ordered Hf$_{0.25}$Ti$_{0.75}$O$_2$ (Immm)
functional: HSE06 hybrid DFT
distance from O to its farthest first-shell neighbor: 2.063 angstrom